Computed values

Ba4Hf3PbO12 [P4/mmm] was studied in r²SCAN, where its mass density equals 8.300 g/cm³, its mean distance to the closest neighbouring atom equals 2.264 Å, its lattice parameter a equals 4.203 Å, its length of lattice vector c equals 16.81 Å and its average nearest-neighbor distance at the 4-coordinate Pb site equals 2.102 Å.
CsAuGeS4 [P42/mnm] was studied in r²SCAN, where its mass density equals 3.63 g/cm³, its ΔE vs. competing phases equals 0 meV atom⁻¹ and its E_coh per atom equals 3.48 eV/atom.